First-principles data

[r2SCAN] Al2CS (P-4m2): vibrational free energy (50 K) = 74 meV/atom, vibrational free energy (100 K) = 74 meV/atom, vibrational free energy (200 K) = 68 meV/atom, vibrational free energy (298 K) = 55 meV/atom, vibrational free energy (600 K) = -19 meV/atom, vibrational free energy (1000 K) = -171 meV/atom
[r2SCAN+rVV10] Mo5Nb7 (Cmmm), neutral Mo monovacancy (next to 8 Nb), 24-atom supercell, Mo-rich conditions: formation energy = 3.25 eV
[HSE06] AgYFr2Cl6 (Fm-3m): calculated least direct gap = 5.76 eV, calculated band gap with spin-orbit coupling = 5.27 eV, calculated least direct gap with spin-orbit coupling = 5.71 eV
[LDA] Hf2N (R-3m): formation energy = -1.52 eV per atom